[r2SCAN] BaRhZnGa (space group R3m): energy above hull (E_hull) = 61 meV atom⁻¹, E_coh per atom = 3.45 eV/atom, DOS(EF) = 0.58 per eV per atom, Sommerfeld parameter γ from the bare DOS at EF = 5.44 mJ/(mol K²), crystallographic density Dx = 6.52 g/cm³
[r2SCAN] Mn₂VAl (space group P4/mmm): energy above hull (E_hull) = 47 meV atom⁻¹, E_coh per atom = 3.99 eV/atom, DOS(EF) = 0.38 per eV per atom, Sommerfeld parameter γ from the bare DOS at EF = 3.56 mJ/(mol K²), crystallographic density Dx = 5.56 g/cm³
[r2SCAN] LaIr₂B₂C (space group I4/mmm): CV at 50 K = 30.0 J/(mol K), CV at 100 K = 62.4 J/(mol K), CV at 200 K = 99.0 J/(mol K), CV at 298 K = 117.6 J/(mol K), CV at 600 K = 138.0 J/(mol K), CV at 1000 K = 145.2 J/(mol K)
[PBEsol+DMFT] Fe₅Si (space group P6̄2m), (0001) biaxial strain, ε = +0.5%: Sommerfeld coefficient γ = 56.202 mJ/(mol K²)
[r2SCAN] Sc5Co6Al (space group Cmmm): energy above hull (E_hull) = 27 meV atom⁻¹, E_coh per atom = 4.65 eV/atom, DOS(EF) = 0.25 per eV per atom, Sommerfeld parameter γ from the bare DOS at EF = 7.1 mJ/(mol K²), crystallographic density Dx = 5.69 g/cm³
[r2SCAN] Nb₄FeSi (space group P4/mcc): energy above hull (E_hull) = 79 meV atom⁻¹, E_coh per atom = 6.10 eV/atom, DOS(EF) = 0.91 per eV per atom, Sommerfeld parameter γ from the bare DOS at EF = 12.84 mJ/(mol K²), crystallographic density Dx = 7.79 g/cm³
[r2SCAN] Y₂ZrZn₃ (space group P3̄m1): energy above hull (E_hull) = 49 meV atom⁻¹, E_coh per atom = 3.37 eV/atom, DOS(EF) = 0.53 per eV per atom, Sommerfeld parameter γ from the bare DOS at EF = 7.56 mJ/(mol K²), crystallographic density Dx = 6.09 g/cm³
[a learned potential, harmonic, at constant volume, without any electrons' part, on a structure that the potential relaxed and DFT didn't] Sc2Ge2O7 (space group Fd-3m): constant-volume heat capacity CV at 298 K (MLIP, harmonic approximation) = 194 J/(mol K)
[r²SCAN+U+rVV10] NiCo₃O₈ (space group R3̄m): CV at 50 K = 14 J/(mol K), CV at 100 K = 47 J/(mol K), CV at 200 K = 134 J/(mol K), CV at 298 K = 198 J/(mol K), CV at 600 K = 268 J/(mol K), CV at 1000 K = 287 J/(mol K)
[r2SCAN] Pd₆CuZn₃ (space group P2₁/m): energy above hull (E_hull) = 33 meV atom⁻¹, E_coh per atom = 3.71 eV/atom, DOS(EF) = 0.20 per eV per atom, Sommerfeld parameter γ from the bare DOS at EF = 4.6 mJ/(mol K²), crystallographic density Dx = 10.63 g/cm³
[r2SCAN] Tl₂U₃OsO₁₂ (space group Cm): energy above hull (E_hull) = 52 meV atom⁻¹, E_coh per atom = 5.97 eV/atom, DOS(EF) = 0.52 per eV per atom, Sommerfeld parameter γ from the bare DOS at EF = 22.1 mJ/(mol K²), crystallographic density Dx = 7.59 g/cm³, SOC-corrected formation energy = -2.505 eV/atom
[r2SCAN] strontium yttrium tantalate (Sr₂YTaO₆) (space group P2₁/c): S_vib(50 K) = 18 J/(mol K), S_vib(100 K) = 66 J/(mol K), S_vib(200 K) = 161 J/(mol K), S_vib(298 K) = 236 J/(mol K), S_vib(600 K) = 391 J/(mol K), S_vib(1000 K) = 514 J/(mol K)